First-principles data

Compound	Symmetry	Method	Result
tetragonal Cr3WCu4Al4	I4mm	BEEF-vdW	cell volume V 317.2 Å³; number of atoms in the cell 24
tetragonal CaCoO2	P4/mmm	MACE-MPA-0 (machine-learned potential)	cell volume V (Z = 1) 49.26 Å³
Hg2Al3GaSe4Te4	C2	HSE06 hybrid DFT	cell volume V 827.3 Å³; number of atoms in the cell 28
V2Mn	I4/mmm	OFR2	cell volume V (6 atoms) 72.02 Å³
serrabrancaite (MnPO4·H2O)	-	r2SCAN+U	cell volume V 356.4 Å³; number of atoms in the cell 36; volume per atom 9.900 Å³
cubic KSrMo2O6	F-43m	r2SCAN+U	cell volume V (Z = 4) 506.4 Å³
triclinic C11H11CdNO5	P-1	r2SCAN+rVV10	cell volume V 585.8 Å³; number of formula units Z 2; volume per atom 10.10 Å³
LiHF2	I-42d	DFT (PBE)	cell volume V (32 atoms) 357.8 Å³
ScZrCN	P4/nmm	r2SCAN meta-GGA	cell volume V (Z = 2) 98.40 Å³; volume per atom 12.30 Å³
2H-niobium disulphide	-	HSE06+D3(BJ)	cell volume V 109.8 Å³; number of formula units Z 2
C2H6Cd	P21/c	vdW-DF3-opt2	cell volume V 371.7 Å³; number of atoms in the cell 36
tetragonal Hf2ZrSiS8	P-42m	r2SCAN meta-GGA	cell volume V (Z = 1) 232.7 Å³
Ti2Ni3Al	P4/mmm	r2SCAN meta-GGA	cell volume V (6 atoms) 77.10 Å³
orthorhombic Ba2Lu2S5	Amm2	r2SCAN+rVV10	cell volume V (Z = 4) 954.4 Å³; volume per atom 26.51 Å³
tetragonal BaY2PdO5	P4/mbm	HSEsol	cell volume V (Z = 2) 240.8 Å³
cubic NbIrCuAl	F-43m	DFT-LDA	cell volume V (16 atoms) 225.4 Å³